Task: estimate the DFT (r2SCAN) result for AlCuTm (P-62m).
Answer: unit cell volume (Z = 3) 163.7 Å³ and volume per atom 18.19 Å³

Task: estimate the DFT (PBEsol) result for TaSbS5 (I4mm).
Answer: unit cell volume (Z = 2) 461.8 Å³ and volume per atom 32.99 Å³

Task: estimate the r2SCANh result for HfThSr23Te7O48 (P-1).
Answer: cell volume V (Z = 1) 1190 Å³ and volume per atom 14.87 Å³

Task: estimate the hybrid DFT (HSE06) result for SnHgSe (P3m1).
Answer: conventional cell volume (3 atoms) 89.70 Å³

Q: What does DFT (r2SCAN) give for Pt2SrSi (P63/mmc)?
A: The volume of the unit cell (8 atoms) is 169.4 Å³.

Q: What does rVV10 give for BiSbTe2I2 (Pm)?
A: The unit-cell volume (6 atoms) is 229.1 Å³.

Task: estimate the rVV10 result for In2BP3O12 (P63/m).
Answer: unit-cell volume (Z = 2) 462.6 Å³ and volume per atom 12.85 Å³

Task: estimate the DFT-LDA result for nickel monosilicide (Pmmn).
Answer: conventional cell volume 43.85 Å³ and number of formula units Z 2

Task: estimate the DFT (r2SCAN) result for IrInSr2O6 (C2/m).
Answer: cell volume V 262.6 Å³ and number of formula units Z 2

Task: estimate the PBE+U result for Mn3BPO7 (Cm).
Answer: unit cell volume 594.2 Å³, number of atoms in the cell 48 and volume per atom 12.38 Å³

Task: estimate the DFT (r2SCAN) result for Zr2SmLaO7 (Imma).
Answer: unit-cell volume 615.6 Å³, number of atoms in the cell 44 and volume per atom 13.99 Å³

Task: estimate the hybrid DFT (HSE06) result for InYSe2 (R-3m).
Answer: unit-cell volume (hexagonal axes) 344.2 Å³ and number of formula units Z 3

Q: What does DFT (r2SCAN) give for TiRh4SnBi2 (I4/mmm)?
A: The unit cell volume is 286.2 Å³ and the number of formula units Z is 2.

Q: What does DFT (r2SCAN) give for Ti2Sc2O5Se2 (I4/mmm)?
A: The conventional cell volume is 340.1 Å³, the number of formula units Z is 2 and the volume per atom is 15.46 Å³.

Q: What does MACE-MPA-0 (machine-learned potential) give for PZT 50/50 (Amm2) (remark: doubtful: it relaxed to a cell whose proportions differ from the given one's by over 8%)?
A: The unit cell volume (20 atoms) is 297.6 Å³ and the volume per atom is 14.88 Å³.

Q: What does DFT (PBEsol) give for tausonite (strontium titanate)?
A: The cell volume V (Z = 1) is 58.97 Å³ and the volume per atom is 11.79 Å³.

Task: estimate the DFT (r2SCAN) result for Co3YB2 (P6/mmm).
Answer: unit cell volume (Z = 1) 64.50 Å³ and volume per atom 10.75 Å³

Q: What does PBE+D3(BJ) give for HgPbO2 (Pmma)?
A: The volume of the conventional unit cell is 129.7 Å³ and the number of atoms in the cell is 8.

Q: What does r2SCAN+rVV10 give for WHf2Te2 (I4/mmm)?
A: The cell volume V (10 atoms) is 231.5 Å³ and the volume per atom is 23.15 Å³.

Q: What does DFT (r2SCAN) give for HgB2S4 (I-4)?
A: The cell volume (14 atoms) is 242.2 Å³.

Task: estimate the DFT (r2SCAN) result for KAg3Cl2F4 (Cmmm) (remark: doubtful).
Answer: conventional cell volume 393.1 Å³ and number of atoms in the cell 20

Task: estimate the DFT (r2SCAN) result for Al2GaY (P4/mmm).
Answer: cell volume V (Z = 1) 76.04 Å³

Q: What does MACE-MPA-0 (machine-learned potential) give for NbTaAl2O8 (Cm)?
A: The cell volume (24 atoms) is 293.8 Å³.

Task: estimate the DFT (r2SCAN) result for Cu3Au-type Pt3Ge.
Answer: unit-cell volume (4 atoms) 60.85 Å³ and volume per atom 15.21 Å³

Q: What does vdW-DF-C09 give for Sn2S3Se (P3m1)?
A: The volume of the unit cell is 134.0 Å³ and the number of formula units Z is 1.

Task: estimate the DFT (r2SCAN) result for K2TlBO3 (Pmmn).
Answer: volume of the conventional unit cell 245.1 Å³, number of formula units Z 2 and volume per atom 17.51 Å³

Q: What does PET-OMAD-S (machine-learned potential) give for TiFe (R-3m)?
A: The cell volume V (hexagonal axes, Z = 3) is 74.42 Å³.

Task: estimate the rVV10 result for Al2Zn2Se5 (P-3m1).
Answer: unit cell volume (Z = 1) 211.1 Å³ and volume per atom 23.45 Å³

Q: What does rev-vdW-DF2 give for AlGa2BP4 (Amm2)?
A: The unit cell volume is 294.4 Å³ and the number of atoms in the cell is 16.

Q: What does DFT (PBEsol) give for Zn4STe3 (Pmm2)?
A: The unit-cell volume is 204.2 Å³, the number of atoms in the cell is 8 and the volume per atom is 25.52 Å³.

Task: estimate the PET-OMat-S (machine-learned potential) result for AlCo3Mn2 (Cmmm).
Answer: unit cell volume (12 atoms) 137.9 Å³

Q: What does MACE-MPA-0 (machine-learned potential) give for Li3Ge (Fm-3m)?
A: The volume of the conventional unit cell (16 atoms) is 241.7 Å³.